DFT results

Ta5Fe (C2/m) / HSE06 / unit-cell volume (12 atoms) 206.7 Å³